[DFT (r2SCAN)] SrIrIn3 [Pnma]: unit cell volume (Z = 4) = 494.0 Å³, volume per atom = 24.70 Å³